Computed values

- Na2NiP2O7 (space group P-1), element: Na: r²SCAN computed Eg of the Na-free host 1.35 eV